Calculated properties

Formula & Space group & Functional & Result & experiment \\
\hline
C14H13ClN2PdS & P-1 & r²SCAN+rVV10 & energy above hull (E$_{hull}$) 259 meV atom⁻¹; cohesion energy 4.91 eV atom⁻¹; volumetric mass density 1.94 g/cc & - \\
ullmannite-type BiIrTe & - & r2SCAN & energy above hull (E$_{hull}$) 0.0 meV atom⁻¹; cohesion energy 4.18 eV atom⁻¹; volumetric mass density 12.4 g/cc; ΔE$_{f}$ with SOC -0.232 eV atom⁻¹ & BiIrTe (pyrite-type derivative): density = 12.79 g/cm³ (298 K, X-ray density) \\